Computed values

According to LDA, C6H8N2O3 (C2/c, no. 15) (at p = 3 GPa) has an electron effective mass of 3.33 m0.
Experimentally, FeAsS (P21/c) at ambient pressure has a band gap of 0.78 eV. According to HSE06, iron arsenic sulfide (FeAsS) (P21/c, no. 14) (at p = 1.5 GPa) has a calculated electronic band gap of 1.45 eV.
According to r2SCAN + SOC, CaZn2P2 (P-3m1, no. 164) (remark: The undoped crystal's own electrons and holes change the coefficient by 10 μV/K or more up to 10¹⁸ per cm³ at 900 K, and the second set's often at heavier doping and lower temperature too. Those values hang on the gap, and on giving electrons and holes the same relaxation time. r2SCAN usually makes a gap too narrow. HSE06 gives these bands a gap of 1.51 eV) has a 600 K intrinsic carrier concentration of 1.5e+15 cm⁻³ and a 900 K intrinsic carrier concentration of 1.1e+17 cm⁻³.
At the r2SCAN+D3 level, orthorhombic perovskite lanthanum gallate shows a formation energy from the elements of -3.02 eV/atom.
At the r²SCAN level, Co3Ir (Cmmm, no. 65) shows an Ir atomic magnetic moment μ(Ir) of 0.74 Bohr magnetons.
According to r²SCAN, BaSrSn6 (P-6m2) has a bare intraband plasma frequency ħω_p of 5.27 eV, a minimum unscreened ħω_p over polarizations of 2.85 eV, a lowest plasmon excitation energy of 11.74 eV, a LSPR quality factor −ε′/ε″ (λ = 633 nm) of 0.01, an opaque-surface solar absorptance α_sol of 37 % and a luminous transmittance of a 10 nm thick film of 19 %.
At the r²SCAN level, Ba2InSn3 (Fmmm, no. 69) shows a D(EF) of 0.58 per eV per atom.
According to PBEsol+DMFT, nickel germanide (NiGe) (P63/mmc, no. 194) has a maximum PM-phase persistent d-shell moment of 0.048 Bohr magnetons, a maximum short-time (τ = 0) d-shell moment of 0.994 Bohr magnetons and a quasi-particle mass in units of the bare band mass of 1.178.